Simulation summary

| Crystal | Functional | Remark | Allen–Feldman (AF) thermal conductivity at T = 300 K [W/(m K)] | Thermal diffusivity coefficient at 300 K [mm²/s] |
|---|---|---|---|---|
| amorphous C48B26N26 at 3.254 g/cm³ | r²SCAN+rVV10 | a learned potential made the glass; the glass is under strong stress; this method failed its lab check; its conductivities tend to be low | 2.19 | 0.962 |
| amorphous Ti90Si10 oxide | r²SCAN+rVV10 | a learned potential made the glass; this method failed its lab check; its conductivities tend to be low | 1.17 | 0.456 |
| a-S$_{71}$Si$_{29}$ | r²SCAN+rVV10 | a learned potential made the glass; this method failed its lab check; its conductivities tend to be low | 0.232 | 0.198 |
| a-Bi$_{0.68}$Nb$_{0.2}$Ti$_{0.12}$O$_{1.76}$ | r²SCAN+rVV10 | a learned potential made the glass; this method failed its lab check; its conductivities tend to be low | 0.575 | 0.274 |
| a-Zn$_{0.54}$Ga$_{0.46}$O$_{1.23}$ | r²SCAN+rVV10 | a learned potential made the glass; this method failed its lab check; its conductivities tend to be low | 0.772 | 0.295 |
| amorphous Zr64Y36 oxynitride with 50% N | r²SCAN+rVV10 | a learned potential made the glass; this method failed its lab check; its conductivities tend to be low | 0.928 | 0.411 |
| amorphous As48In17Se35 | r²SCAN+rVV10 | a learned potential made the glass; this method failed its lab check; its conductivities tend to be low | 0.170 | 0.117 |
| a-SiO$_{x}$N$_{y}$ (O:N = 63:37) | r²SCAN+rVV10 | a learned potential made the glass; this method failed its lab check; its conductivities tend to be low | 1.05 | 0.562 |